Sn4TeS7 (P3m1), ultrathin sheet, 2-layer slab | HSE06+D3 | cleavage energy 0.22 J/m²
NbCa2O3N (Cmc21) | r²SCAN | electrons per atom (filled shells, Nb 4d) 2.7 | band centre from the valence band top (filled shells, Nb 4d) -3.05 eV | electrons per atom (filled shells, O 2p) 5.2 | band centre from the valence band top (filled shells, O 2p) -2.08 eV | electrons per atom (filled shells, N 2p) 4.2 | band centre from the valence band top (filled shells, N 2p) -1.34 eV